First-principles data

La2HBr3 (C2/m) by DFT-HSE06 => computed minimum vertical gap between the valence and conduction bands 0.62 eV
BaMgAsF (P4/nmm), F on As's site by DD-RSH-CAM (remark: further charges may be stable) => ε(2+/+) − Ev 1.24 eV, Ec − ε(2+/+) 1.39 eV, ε(+/0) − Ev 1.74 eV, Ec − ε(+/0) 0.90 eV
Ba₆NiPt₂ (C2/m) by r2SCAN+rVV10 => E_form -0.41 eV atom⁻¹
InAl3AsSb3 (Cm) by DFT-HSE06 (remark: without LO-TO splitting) => ω_max(Γ) 349 cm^-1
ordered MgTe₀.₇₅S₀.₂₅ (Pmn2₁), negative charge carriers (e⁻) by HSE06 + SOC => (S²σ/τ)_max at T = 600 K subject to abs(S) ≥ 100 μV/K 5.2 ×10¹⁰ W/(m K² s)
AgSi₂P₃ (Cc) by DFT-HSE06 => computed band-gap energy 0.87 eV
Ba₅AcS₆ (C2/m) by r2SCAN+rVV10 => actinium electric field gradient (Vzz) -0.87 ×10²¹ V/m², Ac quadrupolar asymmetry parameter ηQ 0.79
SbGaSSe2 (R3m) by rVV10 => lowest optical phonon frequency at Γ (imaginary shown as negative) 27.31 cm^-1